We ran r2SCAN meta-GGA on Ag2Sc3C [Cmmm] and found that its shear modulus of elasticity is 28.5 GPa, its tensile modulus is 77.4 GPa, its Poisson's ratio (μ) is 0.36, its density is 5.60 g/cm3, its bulk modulus B is 89.9 GPa and its universal anisotropy is 2.7.

We ran BEEF-vdW on Pd2CuSn2 [P-3m1] and found that its softest optical mode frequency at q = 0 (negative if unstable) is 73.49 cm^-1.

We ran r2SCAN+U+rVV10 on MnSn2B2O6 [C2/m] and found that its net magnetization is 0.00 Bohr magnetons per atom.

We ran r2SCAN+rVV10 on Pb3Rb5Br12 [P-62m] and found that its Fermi-level density of states g(EF) in the presence of SOC is 0.42 per eV per atom.

We ran r2SCAN+rVV10 on CH3NH3SnI3 [Pm] and found that its ΔEf is -0.39 eV per atom.

When SnAlZr2 [P21/m] is calculated with r2SCAN meta-GGA, the DOS(EF) is 0.46 per eV per atom.

We ran r2SCAN meta-GGA on Gd9TlO14 [R3m] and found that its density is 8.47 g/cm3 and its E_coh is 6.73 eV per atom.

When Zn3PbSe2Te2 [Cm] is calculated with HISS, the hole effective mass (harmonic mean over directions) is 0.584 m₀.

We ran r2SCAN meta-GGA on In3Co2Ba [Cmcm] and found that its stiffness coefficient c11 is 92.9 GPa, its stiffness coefficient c12 is 40.2 GPa, its stiffness coefficient c13 is 40.8 GPa, its stiffness coefficient c22 is 105 GPa, its stiffness coefficient c23 is 33.4 GPa and its stiffness coefficient c33 is 120 GPa.

When Ru2MgBa3O9 [P63/mmc] is calculated with r2SCAN meta-GGA, the shear modulus of elasticity is 61.9 GPa, the tensile modulus is 158 GPa, the Poisson's ratio (μ) is 0.28, the density is 6.35 g/cm3, the bulk modulus B is 118 GPa and the universal anisotropy is 0.20.

When MoW5N6 [P-6m2] is calculated with MACE-MPA-0 (machine-learned potential), the ΔEf is -0.29 eV per atom.

When AlNaTeS [Cc] is calculated with r2SCAN+rVV10, the shortest Al–S distance is 2.25 Å, the shortest Al–Te distance is 2.62 Å and the shortest Na–S distance is 2.79 Å.